First-principles data

Task: estimate the r2SCAN+rVV10 result for SnOF2 (C2/c).
Answer: volume of the conventional unit cell (Z = 4) 210.2 Å³

Task: estimate the MACE-MPA-0 (machine-learned potential) result for FeRu3Zn2Pb2 (I4mm).
Answer: volume of the conventional unit cell (Z = 2) 261.6 Å³

Q: What does HSE06 hybrid DFT give for CaAgGaAl2 (I4mm)?
A: The volume of the conventional unit cell (10 atoms) is 201.9 Å³.

Q: What does r2SCAN meta-GGA give for Ti3HfSr4O11 (Pm)?
A: The volume of the conventional unit cell is 250.4 Å³, the number of formula units Z is 1 and the volume per atom is 13.18 Å³.

Task: estimate the r2SCAN meta-GGA result for AsGa2Al2N5 (R3m).
Answer: volume of the conventional unit cell (hexagonal axes) 354.2 Å³, number of formula units Z 3 and volume per atom 11.81 Å³

Task: estimate the rev-vdW-DF2 result for 1T-PtSe2 (P-3m1).
Answer: volume of the conventional unit cell 61.72 Å³ and number of atoms in the cell 3

Task: estimate the DFT (PBEsol) result for Mg2TeO5 (Cmcm).
Answer: volume of the conventional unit cell (Z = 4) 393.6 Å³

Task: estimate the r2SCAN+rVV10 result for TiWS4 (P63/mmc).
Answer: volume of the conventional unit cell 225.4 Å³ and number of formula units Z 2

Task: estimate the r2SCAN meta-GGA result for BeVO6As (Fdd2).
Answer: volume of the conventional unit cell (Z = 8) 1090 Å³

Q: What does r2SCAN meta-GGA give for BiTl3O3 (P2_13)?
A: The volume of the conventional unit cell is 682.6 Å³ and the number of atoms in the cell is 28.

Q: What does DFT (PBEsol) give for SrS3 (Aea2)?
A: The volume of the conventional unit cell is 384.1 Å³ and the number of atoms in the cell is 16.

Task: estimate the r2SCAN meta-GGA result for BeNaAs (P4/nmm).
Answer: volume of the conventional unit cell 103.3 Å³ and number of atoms in the cell 6

Q: What does r2SCAN meta-GGA give for LiK5Sb2 (P6_3/mmc)?
A: The volume of the conventional unit cell is 652.3 Å³ and the number of formula units Z is 2.

Task: estimate the PET-OMAD-S (machine-learned potential) result for AuSbAs (P2_13).
Answer: volume of the conventional unit cell (Z = 4) 267.1 Å³

Q: What does r2SCAN meta-GGA give for AlZr3 (Pm-3n)?
A: The volume of the conventional unit cell (8 atoms) is 170.3 Å³ and the volume per atom is 21.29 Å³.

Task: estimate the DFT (PBEsol) result for Rb4SeTe (R-3m).
Answer: volume of the conventional unit cell (hexagonal axes) 826.9 Å³, number of atoms in the cell 18 and volume per atom 45.94 Å³